Computed values

## BaPd2In9 (P6/mmm)
r2SCAN results
ρλ along the worst axis: 22.7 ×10⁻¹⁶ Ω m²

## Rh2Ga (Pnma)
r2SCAN results
ρλ along the worst axis: 24.4 ×10⁻¹⁶ Ω m²

## Ag₂GaAl₃ (P2₁/m)
r2SCAN results
ρλ along the worst axis: 21.6 ×10⁻¹⁶ Ω m²

## Ta3MnRu2 (Cmmm)
r2SCAN results
ρλ along the worst axis: 15.6 ×10⁻¹⁶ Ω m²
transport spin polarization: 15 %

## LaMg₃In₂ (Immm)
r2SCAN results
ρλ along the worst axis: 54.7 ×10⁻¹⁶ Ω m²

## BaAu (Cmcm)
r2SCAN results
ρλ along the worst axis: 26.7 ×10⁻¹⁶ Ω m²

## La₇Os₄C₉ (C2/m)
r2SCAN results
ρλ along the worst axis: 78.3 ×10⁻¹⁶ Ω m²

## Sr₂CoIr (R3m)
r2SCAN+rVV10 results
ρλ along the worst axis: 552 ×10⁻¹⁶ Ω m²